TaON [C2/m], holes by r2SCAN + spin-orbit coupling => Seebeck coefficient α for a doping density of 1e+18/cm³ at 600 K 769 μV/K, Seebeck coefficient α for a doping density of 1e+19/cm³ at 600 K 571 μV/K, Seebeck coefficient α for a doping density of 1e+20/cm³ at 600 K 373 μV/K, Seebeck coefficient α for a doping density of 1e+21/cm³ at 600 K 176 μV/K
AgScMo2O8 [P-3m1], electrons by HSE06 + spin-orbit coupling => Seebeck coefficient α for a doping density of 1e+18/cm³ at 600 K -792 μV/K, Seebeck coefficient α for a doping density of 1e+19/cm³ at 600 K -594 μV/K, Seebeck coefficient α for a doping density of 1e+20/cm³ at 600 K -396 μV/K, Seebeck coefficient α for a doping density of 1e+21/cm³ at 600 K -201 μV/K
Zn<sub>2</sub>InPN<sub>4</sub> [Pmn2<sub>1</sub>], p-type transport by HSE06 + spin-orbit coupling => Seebeck coefficient α for a doping density of 1e+18/cm³ at 600 K 679 μV/K, Seebeck coefficient α for a doping density of 1e+19/cm³ at 600 K 481 μV/K, Seebeck coefficient α for a doping density of 1e+20/cm³ at 600 K 285 μV/K, Seebeck coefficient α for a doping density of 1e+21/cm³ at 600 K 105 μV/K
Ba<sub>2</sub>TiGe<sub>2</sub>O<sub>8</sub> [P4bm], negative charge carriers (e⁻) by r2SCAN + spin-orbit coupling => Seebeck coefficient α for a doping density of 1e+18/cm³ at 600 K -761 μV/K, Seebeck coefficient α for a doping density of 1e+19/cm³ at 600 K -563 μV/K, Seebeck coefficient α for a doping density of 1e+20/cm³ at 600 K -365 μV/K, Seebeck coefficient α for a doping density of 1e+21/cm³ at 600 K -169 μV/K
Ge<sub>2</sub>As<sub>2</sub>Se<sub>5</sub> [P-3m1], p-type transport by r2SCAN + spin-orbit coupling (remark: The undoped crystal's own electrons and holes change the coefficient by 10 μV/K or more up to 10¹⁹ per cm³ at 600 K and up to 10¹⁹ at 900 K, and the second set's often at heavier doping and lower temperature too. Those values hang on the gap, and on giving electrons and holes the same relaxation time. r2SCAN usually makes a gap too narrow. HSE06 gives these bands a gap of 0.70 eV) => Seebeck coefficient α for a doping density of 1e+18/cm³ at 600 K 296 μV/K, Seebeck coefficient α for a doping density of 1e+19/cm³ at 600 K 454 μV/K, Seebeck coefficient α for a doping density of 1e+20/cm³ at 600 K 271 μV/K, Seebeck coefficient α for a doping density of 1e+21/cm³ at 600 K 103 μV/K
Dy2O2(SO4) [C2/c], electrons by r2SCAN + spin-orbit coupling => Seebeck coefficient α for a doping density of 1e+18/cm³ at 600 K -614 μV/K, Seebeck coefficient α for a doping density of 1e+19/cm³ at 600 K -416 μV/K, Seebeck coefficient α for a doping density of 1e+20/cm³ at 600 K -226 μV/K, Seebeck coefficient α for a doping density of 1e+21/cm³ at 600 K -66 μV/K
BaSrSn [Pnma], p-type transport by r2SCAN + spin-orbit coupling (remark: The undoped crystal's own electrons and holes change the coefficient by 10 μV/K or more up to 10¹⁹ per cm³ at 600 K and up to 10²⁰ at 900 K, and the second set's often at heavier doping and lower temperature too. Those values, of which some even have their sign reversed, hang on the gap, and on giving electrons and holes the same relaxation time. r2SCAN usually makes a gap too narrow. HSE06 gives these bands a gap of 0.33 eV) => Seebeck coefficient α for a doping density of 1e+19/cm³ at 600 K 287 μV/K, Seebeck coefficient α for a doping density of 1e+20/cm³ at 600 K 162 μV/K, Seebeck coefficient α for a doping density of 1e+21/cm³ at 600 K 41 μV/K
SrAg<sub>2</sub>SiSe<sub>4</sub> [I222], p-type transport by HSE06 + spin-orbit coupling => Seebeck coefficient α for a doping density of 1e+18/cm³ at 600 K 449 μV/K, Seebeck coefficient α for a doping density of 1e+19/cm³ at 600 K 256 μV/K, Seebeck coefficient α for a doping density of 1e+20/cm³ at 600 K 95 μV/K